Simulation summary

Formula  Space group  Case  Functional  Remark  Result
TiCuGaAl  Pmmm, orthorhombic  -  PBEsol+DMFT  -  Sommerfeld constant 4.632 mJ/(mol K²)
CoCu4  -  (0001)-oriented film, thickness ≈ 10 Å, indexed as {111} in the underlying cubic cell  PBEsol+DMFT  -  Sommerfeld constant 41.705 mJ/(mol K²)
Ni3MoO6  P21/c, monoclinic  -  PET-OMat, harmonic, on a structure that the potential relaxed and DFT didn't  -  upper edge divided by lower edge of the lowest-frequency gap in the phonon spectrum computed with a machine-learning force field (1 without a gap) 1.07; vibrational zero-point energy calculated with a machine learning force field 64.6 meV atom⁻¹; vibrational entropy at 298 K from a machine-learning potential 190 J/(mol K)
BiSbTe  Pnma, orthorhombic  -  r2SCAN+rVV10  -  energy above hull (E_hull) 64 meV atom⁻¹; cohesion energy 2.70 eV per atom; Fermi-level density of states 0.019 per eV per atom; unrenormalized Sommerfeld coefficient γ0 0.12 mJ/(mol K²); volumetric mass density 7.67 g cm⁻³; formation energy per atom including spin-orbit coupling -0.055 eV per atom
amorphous W60Zr24B16  -  -  r2SCAN  a learned potential made the glass  vibrational entropy at 300 K 3.93 k_B per atom; vibrational zero-point energy 37.9 meV atom⁻¹
ScBiAl2O6  R3  -  r2SCAN  -  orientation-averaged linear thermal expansion coefficient αL(300 K) 6.099 ppm/K; overall Grueneisen parameter (T = 300 K) 1.058; molar heat capacity at constant pressure and 300 K 184.8 J/(mol K); entropy at 298.15 K 165.1 J/(mol K)
MnB4  Pnnm  (010) surface, 8.0 Å film  PBEsol+DMFT  -  Sommerfeld constant 5.540 mJ/(mol K²)
BaIrRhGa5  C2/m, monoclinic  -  PBEsol+DMFT  -  Sommerfeld constant 7.344 mJ/(mol K²)